formula  space group  functional  result
Cu15TaNb4S20  R3m  r²SCAN  unit cell volume (hexagonal axes) 2472 Å³; number of formula units Z 3
orthorhombic C1 Ni1 Th2  Cmcm, #63  r²SCAN  cell volume 322.4 Å³; number of atoms in the cell 16
rhombohedral Br1 Mg1 N1 Zn1  R3m, #160  MACE-MPA-0+D3(BJ) (machine-learned potential)  unit cell volume (hexagonal axes, Z = 3) 172.9 Å³
orthorhombic Cd1 Hg1 S1 Se1  Pmm2, #25  r²SCAN  volume of the unit cell (4 atoms) 109.6 Å³
tetragonal Al1 As4 Ga1 In2  P-4m2, #115  SevenNet-l3i5 (machine-learned potential)  unit cell volume (8 atoms) 212.9 Å³
tetragonal Cu1 Ni2 Sc3  P4/mmm, #123  HSE  volume of the conventional unit cell (6 atoms) 97.59 Å³; volume per atom 16.26 Å³
monoclinic Co1 P1 Se1  P2_1/c, #14  r²SCAN  unit cell volume 178.6 Å³; number of formula units Z 4; volume per atom 14.88 Å³
tetragonal Al2 As4 Sn1 Zn1  I-42m, #121  PET-OMAD-S (machine-learned potential)  unit-cell volume (16 atoms) 383.2 Å³
trigonal Cl1 S1 Sb1  P3m1, #156  rev-vdW-DF2  cell volume V 79.00 Å³; number of atoms in the cell 3; volume per atom 26.33 Å³
cubic B3 C1 Hf4  Pm-3m, #221  MACE-MPA-0 (machine-learned potential)  unit cell volume (8 atoms) 111.2 Å³; volume per atom 13.90 Å³
rhombohedral Br1 Cl3 In4  R3, #146  r2SCAN+rVV10  conventional cell volume (hexagonal axes) 709.0 Å³; number of formula units Z 3
LaCrMoO6  C2/c  r2SCAN+U  unit cell volume (36 atoms) 456.8 Å³; volume per atom 12.69 Å³